Compound; Space group; Method; Volume of the unit cell (2 atoms) [Å³]
InSn; P4/mmm; PET-OMat-S (machine-learned potential); 56.02